Calculated properties

Calculations on Li2HgI4 (I-42m) with r2SCAN+rVV10 yield a heat of formation of -0.91 eV per atom.